Computed values

GaGeSe in R-3m by r2SCAN+D4, harmonic, at constant volume -> harmonic heat capacity at 298 K by r2SCAN 69.9 J/(mol K)
BaLa2F8 in C2/m, #12 by r²SCAN -> isochoric heat capacity (50 K) 62 J/(mol K), isochoric heat capacity (100 K) 141 J/(mol K), isochoric heat capacity (200 K) 220 J/(mol K), isochoric heat capacity (298 K) 248 J/(mol K), isochoric heat capacity (600 K) 267 J/(mol K), isochoric heat capacity (1000 K) 272 J/(mol K)